DFT results

Calculations on CoPdSn2 (P-3m1) with GGA-PBEsol yield a lowest zone-centre optic mode frequency (negative when imaginary) of 141.5 1/cm, a basal-plane ρ_e-ph at 300 K of 7.873 μΩ-cm, a c-axis ρ_e-ph at 300 K of 27.91 μΩ-cm, an electron-phonon coupling parameter of 0.324 and a mean free path of electrons at 300 K of 9.448 nm. Calculations on tetragonal BeGaAlTe4 (I-4) ((001)-plane biaxial strain: +1.6%, cell clamped out of plane) with HISS+SOC yield a lowest zone-centre optic mode frequency (negative when imaginary) of 75.20 1/cm. Calculations on BaIn2 (Fd-3m) with GGA-PBEsol yield a lowest zone-centre optic mode frequency (negative when imaginary) of 64.80 1/cm, an electron-phonon coupling parameter of 0.672 and a mean free path of electrons at 300 K of 5.068 nm. With r²SCAN, we obtain for K2PbHfTe4 (P2/m) (at 2 GPa) a lowest zone-centre optic mode frequency (negative when imaginary) of 39.05 1/cm.